Computed values

compound	symmetry	case	functional	lattice thermal conductivity [W/(m K)]	isotopically pure lattice thermal conductivity [W/(m K)]	lattice thermal conductivity in 100 nm grains [W/(m K)]	lattice thermal diffusivity [mm²/s]	isochoric heat capacity [MJ/(m³ K)]	heat capacity weighted anharmonic linewidth percent of frequency
AsNi$_3$O$_8$V	C2/m	at 600 K	r2SCAN+U	6.1	6.2	4.3	1.7	3.56	3.2